Computed values

compound	space group	theory	result
cubic PtMoVTi	F-43m, cubic	r²SCAN	Ti 3d projected DOS at the Fermi level (states/eV per Ti atom) 0.80; V 3d projected DOS at the Fermi level (states/eV per V atom) 2.42; Mo 4d projected DOS at the Fermi level (states/eV per Mo atom) 0.33; Pt 5d projected DOS at the Fermi level (states/eV per Pt atom) 0.64
tetragonal InPt2Zr2	P4/mbm, tetragonal	r²SCAN	Zr 4d projected DOS at the Fermi level (states/eV per Zr atom) 0.59; Pt 5d projected DOS at the Fermi level (states/eV per Pt atom) 0.16; In 5s projected DOS at the Fermi level (states/eV per In atom) 0.026; In 5p projected DOS at the Fermi level (states/eV per In atom) 0.28
monoclinic Ir2Rh3Ni4	C2/m, monoclinic	r²SCAN	Ni 3d projected DOS at the Fermi level (states/eV per Ni atom) 1.02; Rh 4d projected DOS at the Fermi level (states/eV per Rh atom) 1.10; Ir 5d projected DOS at the Fermi level (states/eV per Ir atom) 1.08
tetragonal ZnFe2MoN	P4/mmm, tetragonal	r²SCAN	Mo 4d projected DOS at the Fermi level (states/eV per Mo atom) 0.92; Fe 3d projected DOS at the Fermi level (states/eV per Fe atom) 0.68; Zn 3d projected DOS at the Fermi level (states/eV per Zn atom) 0.022; N 2p projected DOS at the Fermi level (states/eV per N atom) 0.088
tetragonal GaBa4Sb4	P4_2/nmc, tetragonal	r2SCAN+rVV10	Ba 5d projected DOS at the Fermi level (states/eV per Ba atom) 0.20; Ga 4s projected DOS at the Fermi level (states/eV per Ga atom) 0.001; Ga 4p projected DOS at the Fermi level (states/eV per Ga atom) 0.011; Sb 5s projected DOS at the Fermi level (states/eV per Sb atom) 0.006; Sb 5p projected DOS at the Fermi level (states/eV per Sb atom) 1.05
La2Pt4Ge3Bi	P-4m2	r²SCAN	Bi 6p projected DOS at the Fermi level (states/eV per Bi atom) 0.28
monoclinic VNi2Se4	C2/m, monoclinic	r²SCAN	Ni 3d projected DOS at the Fermi level (states/eV per Ni atom) 0.33; V 3d projected DOS at the Fermi level (states/eV per V atom) 0.33; Se 4p projected DOS at the Fermi level (states/eV per Se atom) 0.34
orthorhombic SnMn5	Cmmm, orthorhombic	r²SCAN	Mn 3d projected DOS at the Fermi level (states/eV per Mn atom) 0.39; Sn 5s projected DOS at the Fermi level (states/eV per Sn atom) 0.008; Sn 5p projected DOS at the Fermi level (states/eV per Sn atom) 0.19
monoclinic Re2Yb3O10	C2/m, monoclinic	r²SCAN	Yb 5d projected DOS at the Fermi level (states/eV per Yb atom) 0.030; Yb 4f projected DOS at the Fermi level (states/eV per Yb atom) 4.28; Re 5d projected DOS at the Fermi level (states/eV per Re atom) 0.21; O 2p projected DOS at the Fermi level (states/eV per O atom) 0.069
rhombohedral Pd9La2Ca	R-3m, rhombohedral	r²SCAN	Ca 3d projected DOS at the Fermi level (states/eV per Ca atom) 0.15; La 5d projected DOS at the Fermi level (states/eV per La atom) 0.39; La 4f projected DOS at the Fermi level (states/eV per La atom) 0.030; Pd 4d projected DOS at the Fermi level (states/eV per Pd atom) 0.32
hexagonal PtFe3Sc2	P6_3/mmc, hexagonal	r²SCAN	Sc 3d projected DOS at the Fermi level (states/eV per Sc atom) 0.44; Fe 3d projected DOS at the Fermi level (states/eV per Fe atom) 0.63; Pt 5d projected DOS at the Fermi level (states/eV per Pt atom) 0.26
orthorhombic HfSbTe	Immm, orthorhombic	r2SCAN+rVV10	Hf 5d projected DOS at the Fermi level (states/eV per Hf atom) 0.17; Sb 5s projected DOS at the Fermi level (states/eV per Sb atom) 0.003; Sb 5p projected DOS at the Fermi level (states/eV per Sb atom) 0.15; Te 5s projected DOS at the Fermi level (states/eV per Te atom) 0.003; Te 5p projected DOS at the Fermi level (states/eV per Te atom) 0.11
monoclinic NpU2K2S6	C2/m, monoclinic	r2SCAN+rVV10	U 6d projected DOS at the Fermi level (states/eV per U atom) 0.061; U 5f projected DOS at the Fermi level (states/eV per U atom) 0.62; Np 6d projected DOS at the Fermi level (states/eV per Np atom) 0.073; Np 5f projected DOS at the Fermi level (states/eV per Np atom) 0.045; S 3p projected DOS at the Fermi level (states/eV per S atom) 0.020
Eu2Au3Al4Si2	Cmmm	r²SCAN	Eu 5d projected DOS at the Fermi level (states/eV per Eu atom) 0.52; Eu 4f projected DOS at the Fermi level (states/eV per Eu atom) 0.90; Au 5d projected DOS at the Fermi level (states/eV per Au atom) 0.073; Al 3p projected DOS at the Fermi level (states/eV per Al atom) 0.33; Si 3p projected DOS at the Fermi level (states/eV per Si atom) 0.29
orthorhombic Ca6SbSe4	Cmcm, orthorhombic	r2SCAN+rVV10	Ca 3d projected DOS at the Fermi level (states/eV per Ca atom) 0.051; Sb 5s projected DOS at the Fermi level (states/eV per Sb atom) 0.00; Sb 5p projected DOS at the Fermi level (states/eV per Sb atom) 0.019; Se 4p projected DOS at the Fermi level (states/eV per Se atom) 0.002
cubic Al2CrTa3C	Fd-3m, cubic	r²SCAN	Ta 5d projected DOS at the Fermi level (states/eV per Ta atom) 0.34; Cr 3d projected DOS at the Fermi level (states/eV per Cr atom) 0.63; Al 3p projected DOS at the Fermi level (states/eV per Al atom) 0.097; C 2p projected DOS at the Fermi level (states/eV per C atom) 0.053